Calculated properties

formula  symmetry  system  functional  remark  result
CaNi2Zn3  #191  -  r2SCAN  -  formation enthalpy -0.31 eV per atom
C7H6Cl2N4  #14  Cl-site S (SCl), on the 4e position, fractional coordinates 0.39, 0.1, 0.78  r2SCAN+rVV10 with HSE06 band edges  -  transition level ε(+1/0) measured from the VBM 0.61 eV; transition level ε(+1/0) measured down from the CBM 3.04 eV; transition level ε(0/−1) measured from the VBM 2.19 eV; transition level ε(0/−1) measured down from the CBM 1.46 eV
β-ThCl4  -  Li at an interstitial site (Li_i)  r2SCAN+rVV10 with HSE06 band edges  further charges may be stable  emission FWHM at room temperature for hole capture in charge state 0 0.49 eV
Ra2La4CuPtO10  #65  -  r2SCAN shifted to the HSE06 gap  -  refractive index for 589 nm light polarised parallel to the a-axis 2.16; refractive index nb at 589 nm 2.15; refractive index along the c axis at 589 nm 2.19